Calculations on C12H14CdN4O7S [Cc, monoclinic] with r²SCAN+rVV10 yield a ρ of 1.94 g/cm3.
With r²SCAN+rVV10, we obtain for amorphous La51Ti32Al17 oxide (remark: a learned potential made the glass) a mass density of 5.223 g/cm3, an E of 89.651 GPa, an average number of nearest neighbors per cation of 6.192, an avg. bond length of 2.265 angstrom and a per-atom formation energy of -3.565 eV atom⁻¹.
Calculations on NbTe4 [P4/ncc, tetragonal] with r²SCAN+rVV10 yield a ρ of 6.75 g/cm3, an energy above the convex hull of competing phases of -28 meV/atom, a cohesion energy of 3.74 eV atom⁻¹ and an electronic density of states at the Fermi level N(EF) of 0.15 per eV per atom.
Calculations on amorphous Ta69Ti21Zr10 with DFT-r2SCAN (remark: a learned potential made the glass; some cells are partly ordered) yield a mass density of 12.8 g/cm3.
With DFT-r2SCAN, we obtain for orthorhombic MnNiSi a ρ of 6.56 g/cm3, an energy above the convex hull of competing phases of -70 meV/atom, a cohesion energy of 4.71 eV atom⁻¹ and an electronic density of states at the Fermi level N(EF) of 0.24 per eV per atom.
Calculations on AuBiS2 [R-3m, rhombohedral] with DFT-PBEsol yield a ρ of 9.367 g/cm3, a ⟨dNN⟩ of 2.718 angstrom, a unit-cell parameter a of 4.004 angstrom, a c of 18.00 angstrom and a ⟨d⟩ from the Au site to its 6 NNs of 2.678 angstrom.
Calculations on amorphous 73TiO2·27PbO with r²SCAN+rVV10 (remark: a learned potential made the glass) yield a mass density of 5.51 g/cm3.
Calculations on VFeAl4 [P4/mmm, tetragonal] with DFT-r2SCAN yield a ρ of 4.30 g/cm3, an energy above the convex hull of competing phases of 80 meV/atom, a cohesion energy of 4.18 eV atom⁻¹ and an electronic density of states at the Fermi level N(EF) of 0.13 per eV per atom.
With DFT-r2SCAN, we obtain for YScAl [Pnma, orthorhombic] a ρ of 3.71 g/cm3, an energy above the convex hull of competing phases of 17 meV/atom, a cohesion energy of 4.25 eV atom⁻¹ and an electronic density of states at the Fermi level N(EF) of 0.88 per eV per atom.
With rVV10, we obtain for Br2ICl [C2/m, monoclinic] a ρ of 4.115 g/cm3, a ⟨dNN⟩ of 2.592 angstrom, a unit-cell parameter a of 17.58 angstrom, a lattice parameter b of 6.777 angstrom, a c of 4.503 angstrom and a ∠(a, c) of the conventional cell of 104.2 degrees.
With DFT-r2SCAN, we obtain for sulvanite-type Cu3VTe4 [P-43m, cubic] a ρ of 6.06 g/cm3, an energy above the convex hull of competing phases of -49 meV/atom and a cohesion energy of 3.48 eV atom⁻¹.
With r²SCAN+rVV10, we obtain for amorphous Si0.53Ca0.47O1.19N0.227 (remark: a learned potential made the glass) a mass density of 2.88 g/cm3.
Calculations on Co3CuNi2 [P3m1, trigonal] with DFT-PBEsol yield a ρ of 9.404 g/cm3, a ⟨dNN⟩ of 2.426 angstrom, a unit-cell parameter a of 2.453 angstrom, a c of 12.13 angstrom and a ⟨d⟩ from the Cu site to its 12 NNs of 2.489 angstrom.
With r²SCAN+rVV10, we obtain for Ni2Cr2Se5 [P6_3/mmc, hexagonal] a ρ of 6.24 g/cm3, an energy above the convex hull of competing phases of 26 meV/atom, a cohesion energy of 4.02 eV atom⁻¹ and an electronic density of states at the Fermi level N(EF) of 0.08 per eV per atom.
With a learned potential, we obtain for amorphous Ge24Sb8Se68 a mass density of 4.176 g/cm3 and a number density n of 31.095 atoms/nm³.
With r²SCAN+rVV10, we obtain for C12H8Cl2FeN4 [P2_1/c, monoclinic] a ρ of 1.81 g/cm3.
Calculations on amorphous 41.7TiO2·39.3SiO2·19Nb2O5 with r²SCAN+rVV10 (remark: a learned potential made the glass) yield a mass density of 3.34 g/cm3.
With DFT-r2SCAN, we obtain for Sc3Hf2N [P6_3/mmc, hexagonal] a ρ of 7.02 g/cm3, an energy above the convex hull of competing phases of 107 meV/atom, a cohesion energy of 5.56 eV atom⁻¹ and an electronic density of states at the Fermi level N(EF) of 0.69 per eV per atom.
With r²SCANh, we obtain for Ag3GeS4 [I-42m, tetragonal] a ρ of 4.87 g/cm3 and an energy above the convex hull of competing phases of 63 meV/atom.
Calculations on YCu3Ge2 [P6/mmm] with DFT-r2SCAN yield a ρ of 7.38 g/cm3, an energy above the convex hull of competing phases of 200 meV/atom, a cohesion energy of 4.19 eV atom⁻¹ and an electronic density of states at the Fermi level N(EF) of 0.33 per eV per atom.
Calculations on Er2RuSn2SiTe [P4/nmm, tetragonal] with DFT-r2SCAN yield a ρ of 8.32 g/cm3, an energy above the convex hull of competing phases of 78 meV/atom and an electronic density of states at the Fermi level N(EF) of 0.37 per eV per atom.
With r²SCAN+rVV10, we obtain for Ti5As2 [Pnma, orthorhombic] a ρ of 5.71 g/cm3, an energy above the convex hull of competing phases of 79 meV/atom, a cohesion energy of 5.15 eV atom⁻¹ and an electronic density of states at the Fermi level N(EF) of 0.60 per eV per atom.
With DFT-r2SCAN, we obtain for TmMnGe [P-62m] a ρ of 8.60 g/cm3, an energy above the convex hull of competing phases of 13 meV/atom and an electronic density of states at the Fermi level N(EF) of 0.71 per eV per atom.
Calculations on Fe21Al2B6 [Fm-3m, cubic] with DFT-r2SCAN yield a ρ of 7.05 g/cm3.
Calculations on Au3PTe4 [Pmn2_1, orthorhombic] with r²SCAN+rVV10 yield a ρ of 8.17 g/cm3, an energy above the convex hull of competing phases of 199 meV/atom, a cohesion energy of 3.01 eV atom⁻¹ and an electronic density of states at the Fermi level N(EF) of 0.08 per eV per atom.
Calculations on LiSrCa4BiS2F10 [I4mm, tetragonal] with r²SCAN+rVV10 yield a ρ of 4.13 g/cm3 and a cohesion energy of 5.11 eV atom⁻¹.
With DFT-PBEsol, we obtain for ordered SnS0.75Se0.25 [C2/m, monoclinic] a ρ of 5.557 g/cm3, a ⟨dNN⟩ of 2.882 angstrom, a unit-cell parameter a of 13.58 angstrom, a lattice parameter b of 4.097 angstrom, a c of 7.090 angstrom and a ∠(a, c) of the conventional cell of 99.95 degrees.
With r²SCAN+rVV10, we obtain for La2CoSb3 [P4mm, tetragonal] a ρ of 7.01 g/cm3, an energy above the convex hull of competing phases of 83 meV/atom, a cohesion energy of 4.60 eV atom⁻¹ and an electronic density of states at the Fermi level N(EF) of 0.41 per eV per atom.
With DFT-r2SCAN, we obtain for BaRh2Ge2 [I4/mmm, tetragonal] a ρ of 7.58 g/cm3, an energy above the convex hull of competing phases of -102 meV/atom, a cohesion energy of 4.96 eV atom⁻¹ and an electronic density of states at the Fermi level N(EF) of 0.22 per eV per atom.
Calculations on Mg3FeInN4 [C2221] with DFT-r2SCAN yield a ρ of 4.30 g/cm3, an energy above the convex hull of competing phases of 185 meV/atom and a cohesion energy of 3.88 eV atom⁻¹.
With r²SCAN+rVV10, we obtain for amorphous 33WO3·67TeO2 (remark: a learned potential made the glass) a mass density of 5.863 g/cm3, an E of 41.862 GPa, an average number of nearest neighbors per cation of 4.580, an avg. bond length of 1.936 angstrom and a per-atom formation energy of -1.539 eV atom⁻¹.
With DFT-r2SCAN, we obtain for Hf5B2 [C2/c, monoclinic] a ρ of 12.55 g/cm3, an energy above the convex hull of competing phases of 116 meV/atom, a cohesion energy of 6.66 eV atom⁻¹ and an electronic density of states at the Fermi level N(EF) of 0.64 per eV per atom.